First-principles data

[HSE06+BSE] MoF6 (P-31m): binding energy of the lowest direct exciton = 3.848 eV, energy of the lowest bright exciton = 2.682 eV
[HSE] a-Te33.33O66.67, native O interstitial (O(i)) (remark: this method missed its lab check; a learned potential made the glass): standard deviation over sites of the vertical level above valence band (charge +1 to 0) = 0.54 eV, standard deviation over sites of the vertical level above valence band (charge 0 to -1) = 0.02 eV, standard deviation over sites of the vertical level above valence band (charge -1 to 0) = 0.27 eV, standard deviation over sites of the vertical level above valence band (charge -1 to -2) = 0.17 eV
[r²SCAN] SrPtSn2 (P21/m): permittivity at 633 nm (ε1) = 1.8, permittivity at 633 nm (ε2) = 12
[r²SCAN shifted to the HSE06 gap] DyCuW2O8 (P-1) (remark: 4f levels left out): calculated onset above band gap = 0.21 eV, onset of direct absorption at 10 per μm = 3.06 eV, direct absorption at 589 nm = 0.00 per μm, efficiency of an ideal solar cell 0.5 μm thick by direct absorption = 9.6 %
[r²SCAN+U] CaLaMgNbO6 (P21): volume = 12.3 Å³/atom
[r²SCAN] Ca2Ir2Ga3Al (Cm): electrons per atom (filled shells, Ir 5d) = 8.3, band centre from the Fermi level (filled shells, Ir 5d) = -2.73 eV, electrons per atom (filled shells, Ga 4s) = 1.2, band centre from the Fermi level (filled shells, Ga 4s) = -6.55 eV, electrons per atom (filled shells, Ga 4p) = 2.3, band centre from the Fermi level (filled shells, Ga 4p) = -3.05 eV
[r²SCAN] Sc2SiS (R-3m): highest phonon frequency = 391 cm-1, mean phonon frequency = 234 cm-1, Debye temperature of the mean phonon frequency = 449 K, widest phonon gap = 0 cm-1, zero point energy = 43.5 meV/atom, isochoric specific heat at 298 K = 0.594 J/(g K)
[HSE06 + spin-orbit coupling] Bi2Sb2S3 (R-3m): undoped conductivity over relaxation time (a, 300 K) = 0.083 ×10¹⁸ per Ω m s, undoped conductivity over relaxation time (a, 600 K) = 1.6 ×10¹⁸ per Ω m s, undoped conductivity over relaxation time (a, 900 K) = 5.5 ×10¹⁸ per Ω m s, undoped conductivity over relaxation time (c, 300 K) = 0.053 ×10¹⁸ per Ω m s, undoped conductivity over relaxation time (c, 600 K) = 0.96 ×10¹⁸ per Ω m s, undoped conductivity over relaxation time (c, 900 K) = 3.1 ×10¹⁸ per Ω m s
[r²SCAN+rVV10] KVOBr3Cl (P1): calculated band gap = 1.04 eV
[r²SCAN] SrPdIn (Pnma): bulk modulus = 58 GPa
[r²SCAN+U] RbNpNbO6 (Imma): sizes of spin moments (with spin-orbit coupling, Np) = 0.97 μB
[GGA-PBEsol] RuAgCu2 (P3m1), (11-20) surface, 8.0 Å film (remark: doubtful): largest spin moment on one atom = 0.324 μB
[GGA-PBEsol] Ruddlesden–Popper Sr3Ti2O7 (I4/mmm), Hf on the Sr site (Hf(Sr)) (9-fold site), 16.7% Hf substitution (remark: doubtful: the moment doesn't fit the electron count, so bands are partly filled on this k-mesh): net spin moment of the cell = 1.75 μB, largest spin moment on one atom = 0.394 μB
[r²SCAN] Cu3Zn7 (C2/m): absorption of a small sphere in water (400 to 700 nm) = 12 μm²/μm³, absorption of a small sphere in water (700 to 1350 nm) = 2.9 μm²/μm³
[HSE] hcp Os: bulk modulus = 457 GPa; vs measured: bulk modulus = 373 GPa (hcp)
[r²SCAN with HSE06's shift] amorphous Si17Se83 (remark: a learned potential made the glass): refractive index at 1550 nm = 2.304